Simulation summary

We ran r²SCAN with HSE06's shift on As₅Sb₃₁Te₆₄ glass (remark: a learned potential made the glass) and found that its RI at 1550 nm is 5.230.
When S₂₈Se₃₉Si₁₈Te₁₅ glass is calculated with r²SCAN with HSE06's shift (remark: a learned potential made the glass), the RI at 1550 nm is 2.485.
We ran r²SCAN with HSE06's shift on Ge₁₆Si₄₀Te₄₄ glass (remark: a learned potential made the glass) and found that its RI at 1550 nm is 3.765.
When Ge₃₅S₃₁Sb₂₁Te₁₃ glass is calculated with r²SCAN with HSE06's shift (remark: a learned potential made the glass), the RI at 1550 nm is 4.099.